With revPBE, we obtain for MgBe₂As₂ in P-3m1, No. 164 a unit cell volume (5 atoms) of 82.29 Å³ and a volume per atom of 16.46 Å³.
With PET-MAD-S 1.6 (machine-learned potential), we obtain for TiRu₂Al₃ in Pm, No. 6 a unit cell volume (Z = 1) of 88.02 Å³.
Calculations on Ga₃PAs₂ in P3m1, No. 156 with PBEsol yield a conventional cell volume (6 atoms) of 130.8 Å³.
Calculations on body-centered cubic Au with PBEsol (remark: doubtful) yield a unit-cell volume (2 atoms) of 33.97 Å³.
Calculations on Li2HOCl in P4mm with optB88-vdW yield a unit-cell volume (5 atoms) of 57.72 Å³ and a volume per atom of 11.54 Å³.
With r2SCAN+rVV10, we obtain for CoMoN3 in R-3 a unit-cell volume (hexagonal axes, Z = 6) of 288.9 Å³.
With r2SCAN, we obtain for AgAlS₂ in P3m1, No. 156 a unit cell volume of 73.40 Å³ and a number of atoms in the cell of 4.
With optB86b-vdW, we obtain for CuO in P4₂/mmc, No. 131 a cell volume of 43.75 Å³ and a number of atoms in the cell of 4.